Calculated properties

r²SCAN gives HfCo4Ni (space group F-43m, #216) an orbital-resolved DOS at EF for Hf 5d (eV⁻¹ per Hf atom) of 0.59, an orbital-resolved DOS at EF for Co 3d (eV⁻¹ per Co atom) of 1.12 and an orbital-resolved DOS at EF for Ni 3d (eV⁻¹ per Ni atom) of 1.23.
r2SCAN+rVV10 gives CsYGeSe3 (space group P21/m, #11) a formation energy relative to the convex hull of 24 meV/atom, a cohesive energy Ec of 4.33 eV per atom and a ρ_calc of 4.56 g cm⁻³.
r²SCAN predicts that the (110) surface of Tl2Pd2O5 (space group P42/mmc) has a surface energy per unit area of 0.86 J m⁻².
r²SCAN predicts that YPd4In (space group F-43m, #216) has a first-neighbor distance r(Pd–Pd) of 2.66 Å, a nearest-neighbour Pd–In distance of 3.13 Å and a nearest-neighbour Y–Pd distance of 3.13 Å.
r2SCAN+rVV10 predicts that P63/mmc Ti2AlC(0001) on Pnma CaZrO3(100) (remark: this method failed a lab check: work of separation) has a work of separation (WoS) of 2.58 J m⁻².
r²SCAN predicts that CaLuHf2N4 (space group R-3m, #166) (wavelength: 1240, thickness: 10) has a CIELAB a* of 11, a b* value of -28, a chroma √(a*² + b*²) of 30, a total solar absorptance of a smooth, flat surface of 49 %, a daylight transmittance at a film thickness of 10 nm of 95 % and a spectral bandwidth of optical hyperbolicity of 0.02 eV.
r2SCAN+rVV10 predicts that glassy antimony-tellurium-selenium (33 at.% Sb, 35 at.% Te and 32 at.% Se) (remark: a learned potential made the glass) has a phonon heat capacity Cv(100 K) in the harmonic approximation of 0.184 J g⁻¹ K⁻¹, a phonon heat capacity Cv(150 K) in the harmonic approximation of 0.205 J g⁻¹ K⁻¹, a phonon heat capacity Cv(200 K) in the harmonic approximation of 0.214 J g⁻¹ K⁻¹, a phonon heat capacity Cv(250 K) in the harmonic approximation of 0.218 J g⁻¹ K⁻¹, a phonon heat capacity Cv(300 K) in the harmonic approximation of 0.221 J g⁻¹ K⁻¹ and a phonon heat capacity Cv(400 K) in the harmonic approximation of 0.223 J g⁻¹ K⁻¹.
rev-vdW-DF2 predicts that VSeTe (space group P-3m1) (on the lattice of MoSeTe) has a computed Eg of 0.00 eV.
PBEsol gives Li4In2Al2Se3S5 (space group P1) a ρ_calc of 3.299 g cm⁻³, a mean nearest-neighbour (NN) spacing of 2.358 Å, a lattice parameter a of 6.753 Å, a lattice constant b of 6.771 Å, a lattice parameter c of 8.129 Å and a mean In-site bond distance (CN = 4) of 2.511 Å.
PBEsol gives Cs2CaTe2 (space group Ibam, #72) an aggregate shear-wave velocity VS of 1.067 km s⁻¹ and a θD^el of 98.25 K.
r²SCAN gives LiY4Mg3 (space group R-3m, #166) a ΔEf of -0.04 eV per atom.
r²SCAN predicts that ScTiAl6 (space group P-6m2) has a (ρλ)_max (worst transport axis) of 23.5 ×10⁻¹⁶ Ω m².
r2SCAN+U+rVV10 gives FeScSb2O6 (space group P21/c, #14) a maximum local moment m_max of 3.91 μB, a spontaneous magnetization of 0.00 T and an energy by which FM order is favored over the best competing order of -192 meV per magnetic atom.
r²SCAN gives NaLi4Pa3Se8 (space group R-3m, #166) a ΔEf of -1.53 eV per atom.
r²SCAN gives Ra4LuIr3O12 (space group R-3m, #166) a number of electrons in occupied 2p states per O atom of 5.0 and an occupied O 2p band centre relative to EF of -3.81 eV.
r²SCAN predicts that kappa-phase Hf9W4Fe has an abs(m_spin) on Fe (SOC) of 1.21 μB.
r2SCAN+rVV10 predicts that a neutral Hf vacancy in HfSe3 (space group P21/m) (Hf-rich) (remark: ends as Se on Hf's site beside a vacancy of Se) has a change in net magnetisation of 0.0 μB.
r2SCAN+U gives FeClF (space group P42/mmc, #131) a Néel temperature TN of 41 K, a T_ord (mean field) of 106 K, a Curie–Weiss temperature of -113 K, a magnon bandwidth of 15 meV and a maximum magnon propagation speed of 6.8 km s⁻¹.
r2SCAN+rVV10 with HSE06 band edges gives P63mc CdSe(10-10) on Pnma MgB4(100) a barrier height for holes going from CdSe to MgB4 of -1.96 eV and a barrier height for electrons going from MgB4 to CdSe of -1.18 eV.
r2SCAN + spin-orbit coupling gives Ba3Mg2Sb4 (space group C2/m, #12) (remark: The undoped crystal's own electrons and holes change the coefficient by 10 μV/K or more up to 10²⁰ per cm³ at 300 K, up to 10²⁰ at 600 K and up to 10²⁰ at 900 K, and the second set's often at heavier doping and lower temperature too. Those values, of which some even have their sign reversed, hang on the overlap, and on giving electrons and holes the same relaxation time. r2SCAN can close a real gap. HSE06 gives these bands no gap) an equilibrium electron-hole pair density of the undoped crystal at 300 K of 5.3e+19 cm⁻³, an equilibrium electron-hole pair density of the undoped crystal at 600 K of 1e+20 cm⁻³ and an equilibrium electron-hole pair density of the undoped crystal at 900 K of 1.5e+20 cm⁻³.
r2SCAN+U gives AgVO(AsO4) (space group P21/c, #14) a nearest-neighbour V–O distance of 1.65 Å, a nearest-neighbour As–O distance of 1.69 Å and a nearest-neighbour Ag–O distance of 2.38 Å.
r²SCAN predicts that AcH2F (space group P63/mmc) has a hole effective mass mh* in the (001) plane of 0.67 m0 and a hole mass parallel to the c-axis of 0.27 m0.
r2SCAN with HSE06 band edges gives an As(Ge) center in Ge3N4 (germanium nitride) (space group P31c, #159) (Wyckoff position 6c at (0.08, 0.51, 0)) (remark: further charges may be stable) a (+/-) thermodynamic transition level above the valence band edge of 3.19 eV and a (+/-) thermodynamic transition level below the conduction band edge of 0.61 eV.
r2SCAN+U predicts that ZnMnAs2O7 (space group P21/c, #14) has a number of electrons in occupied 4p states per As atom of 1.2, a barycentre of the filled part of the As 4p band referenced to the valence band edge Ev of -6.27 eV, a number of electrons in occupied 2p states per O atom of 5.1 and a barycentre of the filled part of the O 2p band referenced to the valence band edge Ev of -3.92 eV.
r²SCAN gives a two-dimensional crystal of Nb2Se a lattice parameter a of 3.393 Å and a z_max − z_min of the atomic positions of 7.185 Å.
r²SCAN gives Cs2Au2Cd3 (space group C2/m, #12) an absorption cross section per unit volume of a small sphere in water from 400 to 700 nm of 27 μm²/μm³ and an absorption cross section per unit volume of a small sphere in water from 700 to 1350 nm of 5.8 μm²/μm³.
HSE06 predicts that the (110) surface plane of Nb2MoCo (space group Fm-3m, #225) (film thickness 6.6 Å) has a total magnetic moment per atom of 0.35 μB/atom.
r2SCAN + spin-orbit coupling gives AgMnCr4S8 (space group F-43m, #216) an orbital contribution to the Ag magnetic moment with spins oriented along the a axis of 0.011 μB and an orbital contribution to the Cr magnetic moment with spins oriented along the a axis of -0.020 μB.
r²SCAN predicts that NaOH (sodium hydroxide) (space group Pbcm, #57) has an elastic stiffness constant C11 of 62.4 GPa, an elastic stiffness constant C12 of 39.6 GPa, an elastic stiffness constant C13 of 20.7 GPa, an elastic stiffness constant C22 of 65.6 GPa, an elastic stiffness constant C23 of 22.6 GPa and an elastic stiffness constant C33 of 101 GPa.
r2SCAN+rVV10 predicts that glassy Sn23.9In7.4Al3.9O64.8 (remark: a learned potential made the glass; this method failed its lab check; its conductivities tend to be low) has an Allen-Feldman thermal conductivity at 600 K of 0.912 W/m·K.
HSE06 + spin-orbit coupling predicts that conduction electrons in MgIn2O4 (magnesium indium oxide) (space group Imma, #74) has a Seebeck coefficient (1e+18 cm⁻³ doping, 600 K) of -411 uV/K, a Seebeck coefficient (1e+19 cm⁻³ doping, 600 K) of -220 uV/K and a Seebeck coefficient (1e+20 cm⁻³ doping, 600 K) of -74 uV/K.
r2SCAN+rVV10 gives Be2NpI8 (space group C2/m, #12) a total magnetic moment per atom of 0.00 μB/atom.